LiNbO3-type MgTiO3 (R3c), Mg vacancy
functional: r²SCAN with HSE06 band edges
number of unpaired electrons per defect of charge +3: 1
number of unpaired electrons per defect of charge +2: 0.00
number of unpaired electrons per defect of charge +1: 1
number of unpaired electrons per defect of charge 0: 0.00
number of unpaired electrons per defect of charge -2: 0.00

SrAg$_2$GaSn (Imm2)
functional: r2SCAN meta-GGA
electron-phonon resistivity at 300 K: 37.3 micro-ohm cm